Calculated properties

We ran SevenNet-0 (machine-learned potential) on Sc3InN4 (space group No. 221) and found that its unit cell volume is 95.08 Å³ and its number of formula units Z is 1. When defect chalcopyrite magnesium gallium selenide is calculated with SevenNet-0 (machine-learned potential), the unit cell volume is 366.9 Å³ and the number of formula units Z is 2. When Sr2AlBiO6 (space group No. 87) is calculated with GGA-PBEsol, the volume of the unit cell is 249.5 Å³, the number of atoms in the cell is 20 and the volume per atom is 12.48 Å³. When Sc3Zr3FeSb2 (space group P-62m) is calculated with r²SCAN, the unit cell volume (Z = 1) is 199.7 Å³ and the volume per atom is 22.19 Å³. When BiSbTe3 (space group No. 160) is calculated with PET-OMAD-S+D3(BJ) (machine-learned potential), the unit cell volume (hexagonal axes, Z = 3) is 458.3 Å³. We ran GGA-PBEsol on Mn3Fe2Ni (space group No. 156) and found that its unit cell volume (Z = 1) is 61.70 Å³. When CsInS2 (space group No. 166) is calculated with LAK, the unit cell volume (hexagonal axes) is 334.5 Å³ and the number of formula units Z is 3. We ran PET-OMAD-S (machine-learned potential) on GeSi2N4 (space group No. 6) and found that its unit cell volume is 155.3 Å³ and its number of atoms in the cell is 14. We ran GGA-PBEsol on ZrTi4Fe5 (space group No. 123) and found that its conventional cell volume is 129.7 Å³ and its number of atoms in the cell is 10. When Rh7Co (space group No. 225) is calculated with r²SCAN (remark: not the ground state; doubtful), the unit cell volume (Z = 4) is 433.5 Å³ and the volume per atom is 13.55 Å³. When CdAlSbTe (space group R3m) is calculated with rev-vdW-DF2, the unit cell volume (hexagonal axes, 12 atoms) is 385.9 Å³. We ran PET-OMAD-S (machine-learned potential) on Al2BSb3 (space group No. 119) and found that its unit-cell volume (12 atoms) is 300.8 Å³. When Cd2Pb2PSb3 (space group No. 5) is calculated with GGA-PBEsol, the conventional cell volume is 530.8 Å³ and the number of formula units Z is 2. When WS4 (space group No. 5) is calculated with r2SCAN+rVV10, the conventional cell volume is 3842 Å³ and the number of formula units Z is 32. We ran r2SCAN+U+rVV10 on B-phase vanadium dioxide and found that its unit cell volume is 271.0 Å³ and its number of atoms in the cell is 24. When Pb2SnTiO6 (space group Pmm2) is calculated with GGA-PBEsol, the conventional cell volume (10 atoms) is 131.5 Å³. When LaZnSi (space group No. 194) is calculated with r2SCAN+rVV10, the unit cell volume (6 atoms) is 133.8 Å³. When GeO2 (space group C2/c) is calculated with r²SCAN, the cell volume (36 atoms) is 482.8 Å³ and the volume per atom is 13.41 Å³. We ran GGA-PBEsol on Y2GeC (space group P63/mmc) and found that its volume of the conventional unit cell (8 atoms) is 162.3 Å³. We ran r²SCAN on Al3BN4 (space group No. 31) and found that its cell volume V (16 atoms) is 146.7 Å³. We ran GGA-PBEsol on cesium iodate (space group No. 160) and found that its unit cell volume (hexagonal axes) is 294.9 Å³, its number of formula units Z is 3 and its volume per atom is 19.66 Å³. We ran GGA-PBE on CrNbVO6 (space group No. 149) and found that its conventional cell volume is 94.59 Å³ and its number of formula units Z is 1. We ran PET-MAD-S 1.6 (machine-learned potential) on Nb (space group Im-3m) and found that its unit cell volume (2 atoms) is 36.45 Å³. When Ca2LaCP (space group P4mm) is calculated with PBEsol+D3(BJ), the volume of the conventional unit cell is 117.1 Å³ and the number of atoms in the cell is 5.